Calculated properties

r2SCAN run on strontium rhodium silicide (SrRh2Si2) (space group I4/mmm, No. 139) finished: volume of the unit cell = 179.7 Å³, number of atoms in the cell = 10, volume per atom = 17.97 Å³
HSE06 run on bismuth tungsten oxide (Bi6WO12) (space group R-3, No. 148) finished: volume of the unit cell (hexagonal axes) = 888.8 Å³, number of formula units Z = 3
PBEsol run on BAl4As4Sb (space group Imm2, No. 44) finished: volume of the unit cell (20 atoms) = 442.1 Å³
PBEsol run on sodium actinium lead sulfide (NaAcPb2S4) (space group I4/mmm, No. 139) finished: volume of the unit cell (Z = 2) = 414.9 Å³
PBEsol run on niobium nickel silicide (NbNiSi2) (space group I-4m2, No. 119) finished: volume of the unit cell = 106.3 Å³, number of formula units Z = 2
HSE06 run on sodium mercury oxide (Na4HgO3) (space group C2/c, No. 15) finished: volume of the unit cell (32 atoms) = 514.6 Å³, volume per atom = 16.08 Å³
PET-OMat-S (machine-learned potential) run on sodium barium lead telluride (Na2BaPb2Te4) (space group C2/m, No. 12) finished: volume of the unit cell (Z = 2) = 717.8 Å³
r2SCAN run on Cs2LiRh2ZnAs2Se2 (space group P-4m2, No. 115) finished: volume of the unit cell = 247.7 Å³, number of formula units Z = 1
r²SCAN+rVV10 run on La4Te3 (space group I-43d) finished: volume of the unit cell (Z = 4) = 882.3 Å³, volume per atom = 31.51 Å³
r2SCAN run on Ta2PtAl intermetallic (space group Immm, No. 71) finished: volume of the unit cell = 129.4 Å³, number of formula units Z = 2, volume per atom = 16.17 Å³
rev-vdW-DF2 run on tin selenide (space group Imm2, No. 44) finished: volume of the unit cell = 109.3 Å³, number of formula units Z = 2, volume per atom = 27.31 Å³
r2SCAN run on V13S24 (space group R-3) finished: volume of the unit cell (hexagonal axes) = 2006 Å³, number of formula units Z = 3
r2SCAN run on scandium tin sulfide (Sc2SnS4) (space group Cmcm, No. 63) finished: volume of the unit cell = 602.7 Å³, number of atoms in the cell = 28, volume per atom = 21.52 Å³
optB86b-vdW run on magnesium indium sulfide (Mg2In2S5) (space group P-3m1, No. 164) finished: volume of the unit cell = 201.8 Å³, number of formula units Z = 1, volume per atom = 22.42 Å³
PBEsol run on magnesium boron nitride (space group P4/mmm, No. 123) finished: volume of the unit cell = 74.66 Å³, number of atoms in the cell = 7
rigid-ion Morse (force field) run on ordered Sn0.5Ge0.25Si0.25O2 (space group P2/m, No. 10) finished: volume of the unit cell (12 atoms) = 124.3 Å³